Calculated properties

BaTi6O13 (P-1)
functional: Boltzmann equation in r2SCAN
off-diagonal share of the lattice thermal conductivity at 300 K from r2SCAN Boltzmann transport: 36.04 %
r2SCAN Boltzmann-transport lattice thermal conductivity anisotropy (highest/lowest direction) at 300 K: 1.19
r2SCAN BTE phonon thermal conductivity κph in the direction of poorest heat conduction at 300 K: 2.14 W/mK
mean relative phonon linewidth at 300 K (BTE, r2SCAN): 3.76 %
average κL (r2SCAN, 300 K): 2.33 W/mK

SrMnSeO6 (#149)
functional: MACE-MPA-0+D3(BJ) (machine-learned potential)
cell volume per atom: 13 Å3/atom

MnAl2O4 spinel (Fd-3m)
functional: r2SCAN+U
distance to the convex hull: 0.0 meV/atom
calculated density: 4.15 g/cm^3
expt.: density 4.031 g/cm³ (spinel, X-ray density)

Ba2Zn4GaAl3 (P-4m2)
functional: r2SCAN
G: 31.4 GPa
Young's modulus: 78.4 GPa
Poisson's ratio ν: 0.25
calculated density: 5.09 g/cm^3
B: 51.7 GPa
universal anisotropy: 0.49

La3CoAg2 (Cmmm)
functional: r2SCAN
elastic stiffness constant C11: 102 GPa
elastic stiffness constant C12: 44.9 GPa
elastic stiffness constant C13: 28.4 GPa
elastic stiffness constant C22: 82.8 GPa
elastic stiffness constant C23: 41.6 GPa
elastic stiffness constant C33: 52.6 GPa

Sc2AgSi3 (#69)
functional: r2SCAN
lightness (L*): 77
CIELAB a*: 0.00
yellowness (b*): 2
C*: 2

Ni6PtSb (Fm-3m)
functional: r2SCAN
Curie temperature: 350 K
mean-field ordering temperature: 418 K
asymptotic Curie temperature: 408 K
magnon bandwidth: 799 meV

amorphous Ge35Sb34Te31
functional: r2SCAN with HSE06's shift
remark: a learned potential made the glass
refractive index (1550 nm): 5.333